Computed values

r²SCAN shifted to the HSE06 gap gives Ba8Ga10O5(BO3)12 (P-1) an E_onset (direct absorption, α = 1/μm) of 6.15 eV, a calculated energy difference ΔE (absorption onset minus band gap) of 0.62 eV, an E_onset (direct absorption, α = 10/μm) of 7.00 eV, an α at 589 nm (direct transitions only) of 0.00 per μm and an ideal solar conversion efficiency of a 0.5 micron thick PV cell without phonon-assisted absorption of 0.0 %.